First-principles data

Au4 Mn1 Pd4 [#139] by DFT-r2SCAN -> sizes of spin moments (with spin-orbit coupling, Mn) 4.28 μB, net spin moment (with spin-orbit coupling) 4.91 μB per formula unit
Br6 Cr1 In2 Tl1 [#14] by r2SCAN+U+rVV10 -> sizes of spin moments (with spin-orbit coupling, Cr) 2.93 μB, net spin moment (with spin-orbit coupling) 3.00 μB per formula unit
Fe1 Nb3 Ta4 [#123] by DFT-r2SCAN -> sizes of spin moments (with spin-orbit coupling, Fe) 1.89 μB, net spin moment (with spin-orbit coupling) 0.80 μB per formula unit
Cr1 Mo5 Ta6 [#71] by DFT-r2SCAN -> sizes of spin moments (with spin-orbit coupling, Cr) 2.42 μB
KBePuSe3 [P21/m] by r2SCAN+rVV10 -> sizes of spin moments (with spin-orbit coupling, Pu) 4.63 μB, net spin moment (with spin-orbit coupling) 4.86 μB per formula unit
Br6 Cs2 Ga1 Np1 [#12] by r2SCAN+U -> sizes of spin moments (with spin-orbit coupling, Np) 3.64 μB, net spin moment (with spin-orbit coupling) 3.88 μB per formula unit
Eu1 F3 Fr1 [#221] by DFT-r2SCAN -> sizes of spin moments (with spin-orbit coupling, Eu) 6.68 μB, net spin moment (with spin-orbit coupling) 6.97 μB per formula unit
Hf3 Mn1 Sc3 Te2 [#189] by DFT-r2SCAN -> sizes of spin moments (with spin-orbit coupling, Mn) 2.77 μB, net spin moment (with spin-orbit coupling) 3.31 μB per formula unit
Ac3 K4 Pa1 Se8 [#166] by r2SCAN+rVV10 -> sizes of spin moments (with spin-orbit coupling, Pa) 1.30 μB
Cm2O3 [#164] by DFT-r2SCAN -> sizes of spin moments (with spin-orbit coupling, Cm) 6.13 μB
Pt6 V1 Zr1 [#123] by DFT-r2SCAN -> sizes of spin moments (with spin-orbit coupling, V) 1.70 μB, net spin moment (with spin-orbit coupling) 1.57 μB per formula unit
Ga1 Te4 Ti2 [#12] by r2SCAN+rVV10 -> sizes of spin moments (with spin-orbit coupling, Ti) 0.73 μB
WCrB2 [I-4m2] by DFT-r2SCAN -> sizes of spin moments (with spin-orbit coupling, Cr) 1.40 μB
Cr1 Sb1 Se2 [#166] by DFT-r2SCAN -> sizes of spin moments (with spin-orbit coupling, Cr) 2.85 μB
Au1 O6 Sb2 [#136] by DFT-r2SCAN -> sizes of spin moments (with spin-orbit coupling, Au) 0.44 μB
plutonium(IV) bromide [#15] by r2SCAN+rVV10 -> sizes of spin moments (with spin-orbit coupling, Pu) 3.79 μB, net spin moment (with spin-orbit coupling) 3.86 μB per formula unit
Cl4 Eu1 Fr2 [#139] by r2SCAN+rVV10 -> sizes of spin moments (with spin-orbit coupling, Eu) 6.80 μB, net spin moment (with spin-orbit coupling) 6.98 μB per formula unit
Ac2 Cu1 O6 Ru1 [#87] by DFT-r2SCAN -> sizes of spin moments (with spin-orbit coupling, Cu) 0.50 μB, sizes of spin moments (with spin-orbit coupling, Ru) 1.27 μB, net spin moment (with spin-orbit coupling) 2.99 μB per formula unit
Tl2MoBr6 [I4/m] by r2SCAN+U+rVV10 -> sizes of spin moments (with spin-orbit coupling, Mo) 1.60 μB
FrRhF6 [R-3] by DFT-r2SCAN -> sizes of spin moments (with spin-orbit coupling, Rh) 1.01 μB
Ce1 Mn2 O8 U1 [#82] by r2SCAN+U -> sizes of spin moments (with spin-orbit coupling, Mn) 3.23 μB, sizes of spin moments (with spin-orbit coupling, U) 0.23 μB, net spin moment (with spin-orbit coupling) 7.99 μB per formula unit
Cr1 O4 W1 [#7] by r2SCAN+U -> sizes of spin moments (with spin-orbit coupling, Cr) 2.51 μB, sizes of spin moments (with spin-orbit coupling, W) 0.42 μB, net spin moment (with spin-orbit coupling) 3.97 μB per formula unit
Zr5Mn4Pt [P4/mmm] by DFT-r2SCAN -> sizes of spin moments (with spin-orbit coupling, Mn) 3.56 μB
Li2 N4 Pu1 Sr2 [#12] by DFT-r2SCAN -> sizes of spin moments (with spin-orbit coupling, Pu) 2.14 μB, sizes of spin moments (with spin-orbit coupling, N) 0.14 μB
Ce1 I6 Li1 Na2 [#146] by r2SCAN+U -> sizes of spin moments (with spin-orbit coupling, Ce) 0.99 μB, net spin moment (with spin-orbit coupling) 0.98 μB per formula unit
Al5 Hf1 Mn1 [#123] by DFT-r2SCAN -> sizes of spin moments (with spin-orbit coupling, Mn) 2.28 μB
Co3 Ir4 Ni2 [#12] by DFT-r2SCAN -> sizes of spin moments (with spin-orbit coupling, Co) 2.00 μB, sizes of spin moments (with spin-orbit coupling, Ni) 0.91 μB, sizes of spin moments (with spin-orbit coupling, Ir) 0.42 μB, net spin moment (with spin-orbit coupling) 9.04 μB per formula unit
Cs2 Np3 Pb1 S8 [#160] by r2SCAN+rVV10 -> sizes of spin moments (with spin-orbit coupling, Np) 2.74 μB
Br1 Ca1 O2 Pu1 [#11] by DFT-r2SCAN -> sizes of spin moments (with spin-orbit coupling, Pu) 4.00 μB
Cr1 Cu1 In1 Te3 [#11] by r2SCAN+rVV10 -> sizes of spin moments (with spin-orbit coupling, Cr) 3.23 μB
Bi5 O12 Ru2 [#12] by DFT-r2SCAN -> sizes of spin moments (with spin-orbit coupling, Ru) 1.22 μB
Co1 Hf5 Sn3 [#193] by DFT-r2SCAN -> sizes of spin moments (with spin-orbit coupling, Co) 1.31 μB, net spin moment (with spin-orbit coupling) 0.58 μB per formula unit